{"formula": "Ag3Ni5", "sg": "Cmmm, No. 65", "case": "lattice fixed to that of Pd5Ag3", "xc": "WC", "spin polarization P close to the Fermi level [%]": -76.59, "maximum spin magnetic moment on a single atom [μ_B]": 0.662}
{"formula": "Ba2Cu2CoO2S2", "sg": "I4/mmm", "case": "neutral Cu vacancy, 36-atom cell", "xc": "vdW-DF2", "remark": "doubtful", "spin polarization P close to the Fermi level [%]": -55.99}
{"formula": "InPd2Ti2", "case": "(100)-cut slab, slab thickness of about 11 Å, indexed in the ordered cell, Pd atoms nearest the surface replaced with Ag", "xc": "GGA-PBEsol", "spin polarization P close to the Fermi level [%]": 5.08, "maximum spin magnetic moment on a single atom [μ_B]": 0.897}